Simulation summary

At the PET-OMat-S (machine-learned potential) level, orthorhombic W5Ti2 (Fmmm) shows a K0 of 224 GPa.

According to BEEF-vdW, RuRh (Pmma) has a D(E) averaged from about 0.2 eV below to about 0.2 eV above EF of 1.256 states/eV per atom and a Fermi velocity averaged over the Fermi surface of 3.756 10⁵ m/s.

According to HSE06 hybrid DFT, interstitial Fe diffusion in monoclinic ZrO2 (q = 0, unpaired electrons: 2) (remark: this method missed its lab check) has a (1 0 0) in-plane migration barrier of 2.26 eV.

At the Boltzmann equation in r2SCAN+U level, CuO (P42/mmc) (temperature: 300) shows a r2SCAN+U BTE mode-averaged phonon linewidth normalized by frequency at 300 K of 0.79 % and a wave-like tunneling fraction of the lattice thermal conductivity at 300 K from the Boltzmann transport equation with r2SCAN+U of 0.61 %.